First-principles data

r2SCAN run on CrAs2 in P6_3/mmc, #194 finished: conventional cell volume = 103.2 Å³, number of atoms in the cell = 6
r²SCAN+U run on AgNiF4 in I-4m2, #119 finished: conventional cell volume = 166.0 Å³, number of atoms in the cell = 12, volume per atom = 13.83 Å³
OFR2 run on LaZrGe in P4/nmm finished: conventional cell volume = 149.5 Å³, number of formula units Z = 2
r2SCAN run on BaCa4Pt2In in C2/m, #12 finished: conventional cell volume = 950.4 Å³, number of formula units Z = 4
PET-MAD-S 1.6+D3(BJ) (machine-learned potential) run on weberite-type La3TaO7 in Cmcm finished: conventional cell volume = 648.8 Å³, number of formula units Z = 4, volume per atom = 14.75 Å³
SevenNet-l3i5+D3(BJ) (machine-learned potential) run on K2MnF4 in I4/mmm, #139 finished: conventional cell volume (14 atoms) = 236.1 Å³
RPBE run on Cu3N in Pm-3m, #221 finished: conventional cell volume (4 atoms) = 58.00 Å³, volume per atom = 14.50 Å³
MACE-MPA-0+D3(BJ) (machine-learned potential) run on antiperovskite Sr3PbO in Pm-3m, #221 finished: conventional cell volume (Z = 1) = 134.6 Å³, volume per atom = 26.91 Å³
EAM (force field) run on CoCu2Al in R-3m finished: conventional cell volume (hexagonal axes) = 153.8 Å³, number of atoms in the cell = 12
PBEsol run on V4W in I4/m, #87 finished: conventional cell volume (Z = 2) = 134.9 Å³, volume per atom = 13.49 Å³
r2SCAN run on CaMnIrGe2 in I-4m2, #119 finished: conventional cell volume (Z = 2) = 179.1 Å³
PBE run on GeSb2Se2Te2 in R-3m finished: conventional cell volume (hexagonal axes, 21 atoms) = 586.3 Å³
mBEEF run on HfZrB4 in Pmmm finished: conventional cell volume = 59.50 Å³, number of atoms in the cell = 6, volume per atom = 9.917 Å³
optB88-vdW run on In3PAsSb in Imm2, #44 finished: conventional cell volume = 373.5 Å³, number of atoms in the cell = 12
SevenNet-0 (machine-learned potential) run on Ba4Sn3PbO12 in Im-3m, #229 finished: conventional cell volume (Z = 2) = 605.7 Å³
PBEsol run on LiCdPS4 in I-4, #82 finished: conventional cell volume = 319.7 Å³, number of atoms in the cell = 14
r2SCAN run on Co5(PO4)3 in P1, #1 finished: conventional cell volume = 272.4 Å³, number of formula units Z = 1
SevenNet-0 (machine-learned potential) run on AgAlF6 in R-3, #148 finished: conventional cell volume (hexagonal axes, Z = 3) = 319.1 Å³, volume per atom = 13.30 Å³
r2SCAN run on HfZr3O in P-1, #2 finished: conventional cell volume (Z = 2) = 189.2 Å³
optB86b-vdW run on Ba2Hf2O5Cl2 in I4/mmm, #139 finished: conventional cell volume (Z = 2) = 426.6 Å³
HSE06 run on CuAg3Hg2Si2S8 in P1, #1 finished: conventional cell volume (Z = 1) = 348.1 Å³, volume per atom = 21.75 Å³
MACE-MPA-0 (machine-learned potential) run on Ru2Cu3Al5 in C2/m, #12 finished: conventional cell volume = 266.5 Å³, number of atoms in the cell = 20
r²SCAN+rVV10 run on Ni2Ge2STe3 in R3m, #160 finished: conventional cell volume (hexagonal axes) = 526.7 Å³, number of formula units Z = 3, volume per atom = 21.95 Å³
PBEsol run on NbW in Cmme, #67 finished: conventional cell volume = 131.9 Å³, number of atoms in the cell = 8